DFT results

TaAg2Ga3 (P4mm), on the lattice of TaAg2Al3 | HSE06 | lowest optical-branch frequency at the BZ center (negative for an imaginary mode): 13.75 1/cm
N4SrTiY2 (Cmcm) | r2SCAN | hole effective mass along [001]: 0.56 m0 | hole effective mass along the b axis: 0.77 m0 | hole effective mass along a: 1.6 m0
CsH2PtRb (R3m) | r2SCAN+rVV10 | ab-plane hole mass: 33 m0
film of P-3m1 HfTe2(0001) on I-42d ZnSnAs2(110) | r2SCAN+rVV10 | shortest nearest-neighbour distance across the interface: 3.39 Å | interface dipole (ID): 0.03 eV
In3Mg5 (Fmmm) | r2SCAN | E_form: -0.12 eV atom⁻¹
CaMg2O6Te (R3), at 600 K | r2SCAN | frequency ω at which the normalized cumulative κL of 100 nm grains reaches 50%: 90 1/cm | frequency ω at which the normalized cumulative κL of 100 nm grains reaches 90%: 228 1/cm
CuGa5S8 (P-42m), CB electrons | HSE06 + SOC | largest ratio of power factor to scattering time at 300 K: 4.5 ×10¹⁰ W/(m K² s) | largest ratio of power factor to scattering time at 600 K: 15 ×10¹⁰ W/(m K² s) | largest ratio of power factor to scattering time at 900 K: 31 ×10¹⁰ W/(m K² s)
AsInSr (P3m1) | r2SCAN+rVV10 | In 5s electron count per atom (filled states): 1.5 | centroid of the occupied In 5s PDOS (E_VBM = 0): -5.16 eV | In 5p electron count per atom (filled states): 2.0 | As 4s electron count per atom (filled states): 1.6 | centroid of the occupied As 4s PDOS (E_VBM = 0): -11.14 eV | As 4p electron count per atom (filled states): 4.1
BaSn2Zn2 (I4/mmm) | r2SCAN | hyperbolic bandwidth: 0.33 eV | mean imaginary part of the interband dielectric function from 800 to 2500 nm: 26
Bi2Te6TiTl3 (C2/m) | r2SCAN+rVV10 | average Bader volume of Tl: 31.7 Å3 | average Bader volume of Bi: 26.6 Å3 | average Bader volume of Ti: 12.7 Å3 | average Bader volume of Te: 39.2 Å3
C2LiNa5Ni2O14P2 (Pm) | r2SCAN+U | atomic volume: 11.2 Å³/atom
Au2La3Zn4 (C2/m) | r2SCAN | single-crystal elastic constant C11: 84.1 GPa | single-crystal elastic constant C12: 60.1 GPa | single-crystal elastic constant C13: 61.4 GPa | single-crystal elastic constant C22: 124 GPa | single-crystal elastic constant C23: 59.1 GPa | single-crystal elastic constant C33: 81.9 GPa
MgSnO3 (Pnma), (100) surface | r2SCAN | surface energy γ: 1.67 J/m²
MoO6TeZn (P21212) | r2SCAN+rVV10 | mass-specific isochoric heat capacity at 298 K: 0.445 J/g·K
Cl6FFeNa4 (F-43m) | r2SCAN+U+rVV10 | splitting between the top valence band and the next same-spin band: 0.00 eV
CaCoLa2 (R-3m) | r2SCAN | principal component of the electric field gradient at the calcium site: 0.11 ×10²¹ V/m² | Ca quadrupolar asymmetry parameter ηQ: 0.00 | modulus of the calcium nuclear quadrupole coupling e²Qq/h: 0.106 MHz | highest nuclear quadrupole resonance frequency of calcium: 0.023 MHz | principal component of the electric field gradient at the lanthanum site: -1.08 ×10²¹ V/m² | La quadrupolar asymmetry parameter ηQ: 0.00
vanadyl molybdate (Cm) | r2SCAN+U and HSE06 | band center of the strongest IR absorption: 482 1/cm | integrated IR intensity (strongest peak): 3014 km/mol | sum of IR intensities: 8939 km/mol | maximum polar LO phonon wavenumber: 1011 1/cm
Ca2Ge2Sb (P4/mbm) | r2SCAN+rVV10 | Ge–Ge nearest-neighbor distance: 2.48 Å | distance between the nearest germanium and antimony atoms: 3.01 Å | distance between the nearest calcium and germanium atoms: 3.08 Å
AgGa2Y3 (P-3m1) | r2SCAN | distance between the nearest yttrium and gallium atoms: 3.04 Å | distance between the nearest yttrium and silver atoms: 3.06 Å
CaGeNaTl (F-43m) | PBEsol | computed bandgap: 0.00 eV
AsCd2P2Pb2Sb (C2) | PET-OMat-S (machine-learned potential) (remark: without LO-TO splitting) | highest phonon wavenumber at q = 0 (without LO–TO splitting): 257 1/cm
B4BaO12V3 (P1) | r2SCAN+U | incompressibility: 155 GPa
Pt5ScTi4 (P4/mmm) | r2SCAN | Sc 3d projected DOS at the Fermi level (states/eV per Sc atom): 0.71 | Ti 3d projected DOS at the Fermi level (states/eV per Ti atom): 0.92 | Pt 5d projected DOS at the Fermi level (states/eV per Pt atom): 0.22
alpha-GeTe (R3m), interstitial B | r2SCAN+rVV10 with HSE06 band edges (remark: further charges may be stable) | ZPL of the conduction-band-to-defect transition (initial charge state 0): 0.48 eV | reorganization energy for electron capture by the q = 0 defect: 0.09 eV | mean phonon energy ħω for electron capture at q = 0: 16 meV | lower bound on the Huang–Rhys factor S for electron capture in charge state 0: 5.3 | free-to-bound emission peak (radiative electron capture, initial q = 0): 0.39 eV
Ge2La2Pd (C2/m) | r2SCAN | real part of the dielectric constant at a wavelength of 633 nm: 6.4 | imaginary part of the relative permittivity at 633 nm: 17
Ge6Lu4Zn5 (Cmc21) | r2SCAN | color coordinate L*: 78 | CIELAB a* (+ red, − green): -1 | color parameter b*: -1 | metric chroma C*ab: 2
BiScSe3 (P21/m), CB electrons | HSE06 + SOC | largest ratio of power factor to scattering time at 300 K: 4.0 ×10¹⁰ W/(m K² s) | largest ratio of power factor to scattering time at 600 K: 10 ×10¹⁰ W/(m K² s) | largest ratio of power factor to scattering time at 900 K: 16 ×10¹⁰ W/(m K² s)
CaCo2F6 (P-31m) | r2SCAN+U | 298 K rms displacement ⟨u_c²⟩^(1/2) of calcium atoms: 0.084 Å | r.m.s. amplitude of thermal vibration of Ca transverse to the c-axis at T = 298 K: 0.092 Å | 298 K rms displacement ⟨u_c²⟩^(1/2) of cobalt atoms: 0.105 Å | r.m.s. amplitude of thermal vibration of Co transverse to the c-axis at T = 298 K: 0.082 Å | 298 K rms displacement ⟨u_c²⟩^(1/2) of fluorine atoms: 0.123 Å | r.m.s. amplitude of thermal vibration of F transverse to the c-axis at T = 298 K: 0.110 Å
Ni2RhSc4 (R-3m) | r2SCAN | 400–700 nm absorption cross section per volume of a sphere in water in the small-particle limit: 19 μm²/μm³ | 700–1350 nm absorption cross section per volume of a sphere in water in the small-particle limit: 6.7 μm²/μm³
YFeBN (P4/nmm) | r2SCAN + SOC | orbital moment μL of Fe for spins parallel to the c axis: 0.037 Bohr magnetons
Ag(001) on a Ta-terminated TaN(0001) (ε-TaN structure) substrate | r2SCAN+rVV10 | work of separation (WoS): 3.51 J/m² | adhesion work (no more than twice the surface energy of the metal): 2.59 J/m² | contact angle: 0 degrees | equilibrium interfacial distance d0: 2.18 Å
F8Sr2Zr (C2/m) | r2SCAN | bulk-to-shear modulus ratio: 1.90 | compressional wave velocity: 4.73 km s⁻¹ | transverse sound velocity: 2.63 km s⁻¹ | average sound velocity: 2.93 km s⁻¹ | Debye temperature (ΘD): 367 K | minimal lattice thermal conductivity (k_min): 0.99 W m⁻¹ K⁻¹